Calculated properties

compound	space group	theory	remark	result
WP4O12	C2/m	r2SCAN+U	-	stiffness matrix element C44 17.4 GPa; stiffness matrix element C55 18.9 GPa; stiffness matrix element C66 2.5 GPa; stiffness matrix element C15 27.0 GPa; stiffness matrix element C25 6.1 GPa; stiffness matrix element C35 5.3 GPa
YMgZn4	P6/mmm	r2SCAN	-	stiffness matrix element C11 149 GPa; stiffness matrix element C12 45.2 GPa; stiffness matrix element C13 48.0 GPa; stiffness matrix element C33 93.0 GPa; stiffness matrix element C44 44.9 GPa
La6C2O3N	No. 12	r2SCAN	-	stiffness matrix element C46 4.2 GPa
BaPtS3	No. 194	r2SCAN	elastically unstable	stiffness matrix element C11 87.7 GPa; stiffness matrix element C12 29.8 GPa; stiffness matrix element C13 23.4 GPa; stiffness matrix element C33 99.1 GPa; stiffness matrix element C44 -16.9 GPa
BaP2	P21/c	r2SCAN+rVV10	-	stiffness matrix element C11 76.6 GPa; stiffness matrix element C12 26.9 GPa; stiffness matrix element C13 24.3 GPa; stiffness matrix element C22 60.4 GPa; stiffness matrix element C23 23.6 GPa; stiffness matrix element C33 96.0 GPa
Ca2NiPd2	No. 71	r2SCAN	-	stiffness matrix element C11 146 GPa; stiffness matrix element C12 77.3 GPa; stiffness matrix element C13 37.7 GPa; stiffness matrix element C22 147 GPa; stiffness matrix element C23 39.0 GPa; stiffness matrix element C33 119 GPa
Ba3Fe2IrO9	No. 164	r2SCAN+U	-	stiffness matrix element C11 258 GPa; stiffness matrix element C12 95.4 GPa; stiffness matrix element C13 74.5 GPa; stiffness matrix element C33 267 GPa; stiffness matrix element C44 56.8 GPa; stiffness matrix element C14 25.4 GPa
Ba2CoInO5	No. 4	r2SCAN+U	-	stiffness matrix element C11 174 GPa; stiffness matrix element C12 50.2 GPa; stiffness matrix element C13 52.7 GPa; stiffness matrix element C22 109 GPa; stiffness matrix element C23 71.9 GPa; stiffness matrix element C33 85.1 GPa